Calculated properties

crystal & symmetry & functional & result \\
\hline
TlCuSn2S4 & Cmcm & r2SCAN & DOS at the Fermi level (SOC included) 0.07 per eV per atom \\
tetragonal Ag$_{2}$AuSb & I4/mmm & r2SCAN & DOS at the Fermi level (SOC included) 0.34 per eV per atom \\
monoclinic Pt$_{4}$SiB & C2/m & r2SCAN & DOS at the Fermi level (SOC included) 0.13 per eV per atom; E$_{coh}$ (SOC) 5.71 eV atom⁻¹ \\
Pd5Cu4Au & P4/mmm & r2SCAN & DOS at the Fermi level (SOC included) 0.59 per eV per atom \\
orthorhombic Mg$_{6}$IrPt$_{5}$ & Cmmm & r2SCAN & DOS at the Fermi level (SOC included) 0.25 per eV per atom; E$_{coh}$ (SOC) 4.31 eV atom⁻¹ \\
orthorhombic PtSb$_{2}$ & Pnnm & r2SCAN & DOS at the Fermi level (SOC included) 0.18 per eV per atom \\
tetragonal Ba$_{2}$MgPt$_{4}$Sn$_{3}$ & P$\bar{4}$m2 & r2SCAN & DOS at the Fermi level (SOC included) 0.55 per eV per atom \\
tetragonal CaMg$_{3}$Au$_{4}$ & P4/mmm & r2SCAN & DOS at the Fermi level (SOC included) 0.30 per eV per atom \\
monoclinic NiPtGa$_{2}$ & C2/m & r2SCAN & DOS at the Fermi level (SOC included) 0.41 per eV per atom \\
hexagonal Ni$_{2}$Ta$_{9}$S$_{6}$ & P$\bar{6}$2m & r2SCAN & DOS at the Fermi level (SOC included) 0.34 per eV per atom; E$_{coh}$ (SOC) 6.39 eV atom⁻¹ \\
monoclinic Ni$_{2}$PdTe$_{3}$ & P2$_{1}$/m & r2SCAN+rVV10 & DOS at the Fermi level (SOC included) 0.64 per eV per atom \\
orthorhombic Au$_{5}$Zn$_{4}$ & Immm & r2SCAN & DOS at the Fermi level (SOC included) 0.25 per eV per atom \\
MgPt3Si & Cm & r2SCAN & DOS at the Fermi level (SOC included) 0.27 per eV per atom; E$_{coh}$ (SOC) 5.06 eV atom⁻¹ \\
rhombohedral KYbS$_{2}$ & R$\bar{3}$m & r2SCAN & DOS at the Fermi level (SOC included) 0.53 per eV per atom \\
Hf4NiCuAs2 & Pm & r2SCAN & DOS at the Fermi level (SOC included) 0.58 per eV per atom \\
monoclinic Ba$_{3}$Ga$_{2}$Sb$_{4}$ & C2/m & r2SCAN+rVV10 & DOS at the Fermi level (SOC included) 0.14 per eV per atom \\
Sc6SnSe3S2 & C2/m & r2SCAN & DOS at the Fermi level (SOC included) 0.40 per eV per atom \\
trigonal ScMg$_{3}$Ir$_{8}$ & P3m1 & r2SCAN & DOS at the Fermi level (SOC included) 0.67 per eV per atom; E$_{coh}$ (SOC) 5.50 eV atom⁻¹ \\
orthorhombic Sr$_{3}$Au$_{5}$ & Cmcm & r2SCAN & DOS at the Fermi level (SOC included) 0.34 per eV per atom \\
rhombohedral InHfSe$_{2}$ & R3m & r2SCAN+rVV10 & DOS at the Fermi level (SOC included) 0.44 per eV per atom \\
orthorhombic Ti$_{3}$CoIr$_{2}$ & Cmmm & r2SCAN & DOS at the Fermi level (SOC included) 0.44 per eV per atom; E$_{coh}$ (SOC) 6.01 eV atom⁻¹ \\
KNp2S4 & P2/m & r2SCAN+rVV10 & DOS at the Fermi level (SOC included) 0.22 per eV per atom \\
monoclinic Y$_{3}$AuAl$_{3}$ & C2/m & r2SCAN & DOS at the Fermi level (SOC included) 0.62 per eV per atom \\
tetragonal La$_{2}$PtCu$_{3}$Ge$_{4}$ & P$\bar{4}$m2 & r2SCAN & DOS at the Fermi level (SOC included) 0.33 per eV per atom \\
tetragonal Nb$_{14}$FePt & P4/mmm & r2SCAN & DOS at the Fermi level (SOC included) 0.75 per eV per atom; E$_{coh}$ (SOC) 6.27 eV atom⁻¹ \\
rhombohedral Ba$_{6}$PdPtAu$_{2}$ & R3 & r2SCAN & DOS at the Fermi level (SOC included) 0.46 per eV per atom \\
tetragonal HgInBr & P4/nmm & r2SCAN+rVV10 & DOS at the Fermi level (SOC included) 0.12 per eV per atom \\
tetragonal Ru$_{2}$ZrSn & P4/mmm & r2SCAN & DOS at the Fermi level (SOC included) 0.09 per eV per atom \\
tetragonal HfCo$_{2}$Ga$_{5}$ & I4/mmm & r2SCAN & DOS at the Fermi level (SOC included) 0.35 per eV per atom \\
tetragonal Sc$_{2}$Sb & I4/mmm & r2SCAN & DOS at the Fermi level (SOC included) 0.87 per eV per atom \\
BaLaIrO6 & P312 & r2SCAN & DOS at the Fermi level (SOC included) 0.67 per eV per atom \\
hexagonal Sr$_{2}$Pt$_{7}$In$_{12}$ & P$\bar{6}$ & r2SCAN & DOS at the Fermi level (SOC included) 0.33 per eV per atom \\